DFT results

KIrS2 [R-3m]; optB88-vdW; unit cell volume (hexagonal axes, 12 atoms): 290.2 Å³
BaAl2S4 [P4/nbm, tetragonal]; HSE06; unit cell volume (Z = 2): 360.9 Å³
ZrSi3O8 [Cmmm, orthorhombic]; MACE-MPA-0 (machine-learned potential); unit cell volume (24 atoms): 221.6 Å³
Ca2TiSnO6 [Amm2]; BLYP; unit cell volume: 296.3 Å³; number of atoms in the cell: 20